{"formula": "RhZr2Sc", "sg": "P4mm", "xc": "DFT (r2SCAN)", "400–700 nm absorption cross section per volume of a sphere in water in the small-particle limit [μm²/μm³]": 17, "700–1350 nm absorption cross section per volume of a sphere in water in the small-particle limit [μm²/μm³]": 4.5}
{"formula": "AlCu3Se4", "sg": "I-42m", "xc": "DFT (r2SCAN)", "400–700 nm absorption cross section per volume of a sphere in water in the small-particle limit [μm²/μm³]": 6.9, "700–1350 nm absorption cross section per volume of a sphere in water in the small-particle limit [μm²/μm³]": 36}
{"formula": "Au4Sc3Si2", "sg": "C2/m", "xc": "DFT (r2SCAN)", "400–700 nm absorption cross section per volume of a sphere in water in the small-particle limit [μm²/μm³]": 16, "700–1350 nm absorption cross section per volume of a sphere in water in the small-particle limit [μm²/μm³]": 6.1}
{"formula": "HfSc2Sr3As6", "sg": "C2/m", "xc": "r²SCAN+rVV10", "400–700 nm absorption cross section per volume of a sphere in water in the small-particle limit [μm²/μm³]": 19, "700–1350 nm absorption cross section per volume of a sphere in water in the small-particle limit [μm²/μm³]": 9.9}
{"formula": "Rh2Hf3Si3", "sg": "Cmcm", "xc": "DFT (r2SCAN)", "400–700 nm absorption cross section per volume of a sphere in water in the small-particle limit [μm²/μm³]": 13, "700–1350 nm absorption cross section per volume of a sphere in water in the small-particle limit [μm²/μm³]": 5.6}
{"formula": "GaNb5P2", "sg": "I4/mcm", "xc": "DFT (r2SCAN)", "400–700 nm absorption cross section per volume of a sphere in water in the small-particle limit [μm²/μm³]": 14, "700–1350 nm absorption cross section per volume of a sphere in water in the small-particle limit [μm²/μm³]": 4.8}
{"formula": "Ru2Ti3Hf", "sg": "P4/mmm", "xc": "DFT (r2SCAN)", "400–700 nm absorption cross section per volume of a sphere in water in the small-particle limit [μm²/μm³]": 9.2, "700–1350 nm absorption cross section per volume of a sphere in water in the small-particle limit [μm²/μm³]": 3.6}
{"formula": "IrPdCuGa", "sg": "F-43m", "xc": "DFT (r2SCAN)", "400–700 nm absorption cross section per volume of a sphere in water in the small-particle limit [μm²/μm³]": 17, "700–1350 nm absorption cross section per volume of a sphere in water in the small-particle limit [μm²/μm³]": 5.4}
{"formula": "YIr2Ga5", "sg": "Immm", "xc": "DFT (r2SCAN)", "400–700 nm absorption cross section per volume of a sphere in water in the small-particle limit [μm²/μm³]": 15, "700–1350 nm absorption cross section per volume of a sphere in water in the small-particle limit [μm²/μm³]": 5.8}
{"formula": "Ga6Sc2La", "sg": "P6/mmm", "xc": "DFT (r2SCAN)", "400–700 nm absorption cross section per volume of a sphere in water in the small-particle limit [μm²/μm³]": 14, "700–1350 nm absorption cross section per volume of a sphere in water in the small-particle limit [μm²/μm³]": 4.9}
{"formula": "SnMg2Sc", "sg": "P4/mmm", "xc": "DFT (r2SCAN)", "400–700 nm absorption cross section per volume of a sphere in water in the small-particle limit [μm²/μm³]": 15, "700–1350 nm absorption cross section per volume of a sphere in water in the small-particle limit [μm²/μm³]": 6.3}
{"formula": "Be2Ta3B4", "sg": "C2/m", "xc": "DFT (r2SCAN)", "400–700 nm absorption cross section per volume of a sphere in water in the small-particle limit [μm²/μm³]": 13, "700–1350 nm absorption cross section per volume of a sphere in water in the small-particle limit [μm²/μm³]": 6.8}
{"formula": "Pt6ZnSn", "sg": "P4/mmm", "xc": "DFT (r2SCAN)", "400–700 nm absorption cross section per volume of a sphere in water in the small-particle limit [μm²/μm³]": 11, "700–1350 nm absorption cross section per volume of a sphere in water in the small-particle limit [μm²/μm³]": 3.1}
{"formula": "RuFe3V4", "sg": "P4/mmm", "xc": "DFT (r2SCAN)", "400–700 nm absorption cross section per volume of a sphere in water in the small-particle limit [μm²/μm³]": 9.4, "700–1350 nm absorption cross section per volume of a sphere in water in the small-particle limit [μm²/μm³]": 5.0}
{"formula": "MgHfIr4Zn2", "sg": "P4/mmm", "xc": "DFT (r2SCAN)", "400–700 nm absorption cross section per volume of a sphere in water in the small-particle limit [μm²/μm³]": 14, "700–1350 nm absorption cross section per volume of a sphere in water in the small-particle limit [μm²/μm³]": 7.3}
{"formula": "AlRu2Sb", "sg": "Fm-3m", "xc": "DFT (r2SCAN)", "400–700 nm absorption cross section per volume of a sphere in water in the small-particle limit [μm²/μm³]": 12, "700–1350 nm absorption cross section per volume of a sphere in water in the small-particle limit [μm²/μm³]": 7.0}